Calculated properties

| Compound | Space group | experiment | Method | Result |
|---|---|---|---|---|
| Sc3Co2In4 | #174 | - | r2SCAN meta-GGA | hull distance 14 meV per atom; cohesive energy (E_coh) 3.86 eV per atom; N(E_F) 0.42 per eV per atom; γ_bare 8.91 mJ/(mol K²); ρ_calc 6.86 g/cm3 |
| C40 TaSi2 | #180 | Sommerfeld coefficient = 3.21 mJ/(mol K²) (low-temperature specific heat), plasma energy = 2.7 eV (optical) | r2SCAN meta-GGA | superconducting gap parameter Δ 0.041 meV; λ_L 63 nm; coherence length in the superconducting state 1800 nm; renormalized Sommerfeld coefficient γ_0(1 + λ_ep) 2.9 mJ/(K² mol of formula units); N_↑(E_F) + N_↓(E_F) 0.30 per eV per atom; ω_p 3.7 eV |